First-principles data

| compound | space group | method | main component Vzz of the EFG tensor at In [×10²¹ V/m²] | In quadrupolar asymmetry parameter ηQ | absolute value of the nuclear quadrupole coupling constant of indium [MHz] | highest nuclear quadrupole resonance frequency of indium [MHz] |
|---|---|---|---|---|---|---|
| K3InO3 | P-1 | DFT-r2SCAN | 16.5 | 0.65 | 308 | 49.5 |